rock-salt PbTe, vacancy on the tellurium sublattice, in the growth that favours it most
functional: r²SCAN+rVV10 with HSE06 band edges
remark: further charges may be stable
charge-state +2 formation energy (EF at the VB maximum): -0.01 eV
charge-state +1 formation energy (EF at the VB maximum): 0.73 eV
charge-state 0 formation energy (EF at the VB maximum): 1.35 eV

LaY₃O₆ [C2, No. 5], one lanthanum and one yttrium atom with their lattice sites swapped, charge: 0
functional: DFT (r2SCAN)
formation energy of a pair of neighbouring anti-site defects: -0.10 eV

ordered HgSe₀.₂₅S₀.₇₅ [R3m, No. 160], temperature: 300, mass of: Hg, mass: 112.4
functional: Boltzmann equation in the hybrid HSE06, with Hg's mass set to 112.4
remark: without scattering by electrons; metallic, and in good metals electrons carry most of the heat; the lattice part leaves out scattering by electrons, so may be too high
κph,b (300 K, HSE06 BTE, modified mass for one atomic species): 1.49 W/m-K
lattice thermal conductivity along the c axis at room temperature (BTE, HSE06) with the atomic mass of one element altered: 1.66 W/m-K

KAgSbSe₃ [P2₁/m, No. 11]
functional: r²SCAN+rVV10
L*: 59
a* value: -1
b* value: -10
CIELAB chroma C*: 10